Calculated properties

* Hf3Fe4LuO12 (space group P21/m, #11): r²SCAN+U unit cell volume 419.2 Å³, number of formula units Z 2, volume per atom 10.48 Å³
* Ta5Ni13Pd2 (space group I4/mmm): r2SCAN unit cell volume 498.4 Å³, number of formula units Z 2
* In3Au2Sb (space group R3m, #160): r2SCAN unit cell volume (hexagonal axes, 18 atoms) 439.5 Å³
* IrMnZr2 (space group P4/mmm, #123): r2SCAN unit cell volume 72.60 Å³, number of formula units Z 1